Simulation summary

[Boltzmann transport with scattering in proportion to the density of states (r2SCAN's bands fitted to HSE06's, with spin-orbit coupling)] Cu3Na2KSb2 (#166), temperature: 600, bands: hse06, doping: 20: Seebeck coefficient with 10²⁰ electrons per cm³ at 600 K, with scattering in proportion to the density of states = -186 μV/K, Seebeck coefficient with 10²⁰ holes per cm³ at 600 K, with scattering in proportion to the density of states = 47 μV/K
[Boltzmann transport with scattering in proportion to the density of states (r2SCAN's bands fitted to HSE06's, with spin-orbit coupling)] NaLi3H4 (P4/mmm), temperature: 600, bands: hse06, doping: 20: Seebeck coefficient with 10²⁰ electrons per cm³ at 600 K, with scattering in proportion to the density of states = -180 μV/K, Seebeck coefficient with 10²⁰ holes per cm³ at 600 K, with scattering in proportion to the density of states = 247 μV/K